Simulation summary

AgLa5S8 (space group I-4), conduction electrons | HSE06 + spin-orbit coupling | S (600 K, doping 1e+18 cm⁻³): -554 uV/K | S (600 K, doping 1e+19 cm⁻³): -357 uV/K | S (600 K, doping 1e+20 cm⁻³): -174 uV/K | S (600 K, doping 1e+21 cm⁻³): -75 uV/K
In4Se3S (space group P63mc), free holes | HSE06 + spin-orbit coupling | S (600 K, doping 1e+18 cm⁻³): 541 uV/K | S (600 K, doping 1e+19 cm⁻³): 343 uV/K | S (600 K, doping 1e+20 cm⁻³): 150 uV/K
Ag2HgSiTe2Se2 (space group C2), holes | HSE06 + spin-orbit coupling | S (600 K, doping 1e+18 cm⁻³): 578 uV/K | S (600 K, doping 1e+19 cm⁻³): 384 uV/K | S (600 K, doping 1e+20 cm⁻³): 223 uV/K | S (600 K, doping 1e+21 cm⁻³): 108 uV/K
Y3AlO6 (space group Cmc21), holes | HSE06 + spin-orbit coupling | S (600 K, doping 1e+18 cm⁻³): 715 uV/K | S (600 K, doping 1e+19 cm⁻³): 516 uV/K | S (600 K, doping 1e+20 cm⁻³): 318 uV/K | S (600 K, doping 1e+21 cm⁻³): 124 uV/K